Simulation summary

We ran PBEsol on Ti₆As (P-31m) and found that its volume of the unit cell is 125.9 Å³ and its number of atoms in the cell is 7.
We ran MS2 on full-Heusler SnNi₂Hf and found that its volume of the unit cell is 237.3 Å³ and its number of formula units Z is 4.
When AlYLi₂SeS₃ (Pm) is calculated with vdW-DF-cx, the volume of the unit cell (Z = 1) is 150.1 Å³.
We ran PBE on fluorite-type Al₂Cu and found that its volume of the unit cell (12 atoms) is 196.3 Å³.